DFT results

Crystal, Symmetry, Case, Method, Result
aluminium nitride, -, Be–Sc defect pair (Be_Al–Sc_Al), r2SCAN, "lowest energy found relative to the nearest pair (charge -1, 4.37 Å apart) 0.08 eV"
magnesium monoxide, -, vacancy–vacancy defect pair (Vac_O–Vac_O), r2SCAN, "lowest energy found relative to the nearest pair (charge +4, 4.21 Å apart) 0.21 eV"
cubic Sc2O3, Ia-3, Mg on Sc's site next to a vacancy of O, r2SCAN, "lowest energy found relative to the nearest pair (charge +1, 4.65 Å apart) 0.62 eV; lowest energy found relative to the nearest pair (charge +1, 4.8 Å apart) 0.43 eV"
4H-carborundum, -, C–N defect pair (C_Si–N_C), r2SCAN, "lowest energy found relative to the nearest pair (charge +1, 3.61 Å apart) 0.12 eV"